Calculated properties

Q: What does r2SCAN give for Sr3Ga2O6 [P21/c]?
A: The cell volume (22 atoms) is 357.7 Å³.

Task: estimate the r2SCAN result for high-temperature V3O5.
Answer: cell volume 323.5 Å³ and number of formula units Z 4

Task: estimate the r2SCAN+rVV10 result for CrScBiO7 [No. 147].
Answer: cell volume 283.2 Å³ and number of atoms in the cell 20

Q: What does HSE06 give for CdB2TiO6 [No. 148]?
A: The cell volume (hexagonal axes) is 303.4 Å³ and the number of formula units Z is 3.

Task: estimate the PBEsol result for HfKCsF6 [No. 149].
Answer: cell volume (Z = 1) 206.0 Å³ and volume per atom 22.89 Å³

Task: estimate the PBE+U result for Ni2Mn3O7 [No. 63].
Answer: cell volume (48 atoms) 521.3 Å³

Q: What does r2SCAN+rVV10 give for HfScI6 [No. 162]?
A: The cell volume (Z = 1) is 306.9 Å³.

Q: What does LDA give for CdSnS2 [No. 123]?
A: The cell volume is 84.21 Å³, the number of formula units Z is 1 and the volume per atom is 21.05 Å³.

Task: estimate the PBE result for HfSiO4 [No. 109].
Answer: cell volume (24 atoms) 247.2 Å³

Task: estimate the r2SCAN result for ordered Cd0.125Zn0.875S [No. 216].
Answer: cell volume 1297 Å³ and number of atoms in the cell 64

Q: What does PBEsol give for Nb2O5 [No. 139]?
A: The cell volume (14 atoms) is 262.9 Å³.

Task: estimate the r2SCAN+rVV10 result for Cr2S2ICl [No. 25].
Answer: cell volume 136.7 Å³, number of formula units Z 1 and volume per atom 22.78 Å³

Task: estimate the r2SCAN+U result for Na3Sc3CrO8 [R-3m].
Answer: cell volume (hexagonal axes) 538.2 Å³, number of atoms in the cell 45 and volume per atom 11.96 Å³

Task: estimate the SevenNet-l3i5 (machine-learned potential) result for BaNi2Si [Pmmn].
Answer: cell volume (8 atoms) 160.9 Å³ and volume per atom 20.11 Å³

Q: What does r2SCAN give for NbLuO4 [No. 13]?
A: The cell volume (Z = 2) is 141.3 Å³.

Q: What does PBEsol give for Ta4BaO6 [No. 123]?
A: The cell volume is 141.4 Å³ and the number of formula units Z is 1.